First-principles data

the strontium calcium nitride SrCaN<sub>4</sub> (P4/mmm, #123) was studied in r2SCAN, where its enthalpy of formation equals -0.62 eV/atom. Sr2GaTeSe5 (Cmc21) was studied in r2SCAN+rVV10, where its enthalpy of formation equals -1.20 eV/atom. Within r2SCAN+rVV10, the molybdenum manganese selenide MoMnSe<sub>4</sub> (C2/m, #12) (remark: doubtful: it includes the strain energy of another functional's geometry) is found to have an enthalpy of formation of -0.51 eV/atom. Within PBEsol, the ruthenium silicide Ru<sub>5</sub>Si<sub>3</sub> (Pbam, #55) is found to have an enthalpy of formation of -0.49 eV/atom. Within r2SCAN, B<sub>3</sub>P<sub>2</sub>Sb (P-4m2, #115) is found to have an enthalpy of formation of -0.09 eV/atom. Within PBEsol, BaCaOTe (P6<sub>3</sub>mc, #186) is found to have an enthalpy of formation of -2.10 eV/atom. Within r2SCAN, the magnesium ruthenium oxide Mg<sub>3</sub>RuO<sub>5</sub> (C2/m, #12) (spin-restricted) is found to have an enthalpy of formation of -2.24 eV/atom. Within r2SCAN, Co<sub>2</sub>PtAl<sub>3</sub> intermetallic (P4/mmm, #123) is found to have an enthalpy of formation of -0.67 eV/atom. Within r2SCAN+rVV10, S<sub>4</sub>Se<sub>2</sub>Ta<sub>3</sub> (C2/m, #12) is found to have an enthalpy of formation of -1.10 eV/atom. the hafnium titanium nitride HfTi<sub>2</sub>N<sub>2</sub> (R-3m, #166) was studied in r2SCAN, where its enthalpy of formation equals -1.61 eV/atom. the holmium iridium silicide Ho<sub>2</sub>Ir<sub>2</sub>Si (Immm, #71) was studied in r2SCAN, where its enthalpy of formation equals -1.05 eV/atom. LaY(BO3)2 (Pmn21) was studied in HSE06, where its enthalpy of formation equals -3.19 eV/atom.